r2SCAN meta-GGA run on Ca2N3Ta [#36] finished: cohesive energy with spin-orbit coupling = 5.77 eV/atom